Simulation summary

1. Gd3Mg3PtGe2 in P-62m: r²SCAN states at the Fermi level per eV per atom of its element (Gd 5d) 0.65, states at the Fermi level per eV per atom of its element (Gd 4f) 0.031, states at the Fermi level per eV per atom of its element (Pt 5d) 0.13, states at the Fermi level per eV per atom of its element (Ge 4s) 0.005, states at the Fermi level per eV per atom of its element (Ge 4p) 0.23